Calculated properties

r2SCAN predicts that Li2CePuSe4 (P2/m) has an E_form of -1.84 eV/atom.
r2SCAN+rVV10 gives LiSrB3S6 (Cc) an E_form of -1.04 eV/atom.
HSE06 gives KNb3O8 (P21/m) an E_form of -2.72 eV/atom.
r2SCAN predicts that Ti4CN3 (P-3m1) has an E_form of -1.57 eV/atom.
r2SCAN gives Pt2MnAl (I4/mmm) an E_form of -0.88 eV/atom.
r2SCAN+U gives Cu2O(SeO4) (C2/c) an E_form of -0.74 eV/atom.
PBEsol predicts that ThTeF2 (Pmmn) has an E_form of -3.00 eV/atom.
r2SCAN predicts that Ba2Ca(BO3)2 (C2/m) has an E_form of -3.10 eV/atom.
r2SCAN gives Hf2MnIr (P4/mmm) an E_form of -0.58 eV/atom.
r2SCAN+SOC predicts that Rb2HgGeSe4 (I-4) (remark: doubtful: it includes the strain energy of another functional's geometry) has an E_form of -0.83 eV/atom.
r2SCAN predicts that tetragonal scheelite lutetium orthoniobate has an E_form of -3.42 eV/atom.
r2SCAN predicts that Ra2LuNbO6 (Fm-3m) has an E_form of -3.34 eV/atom.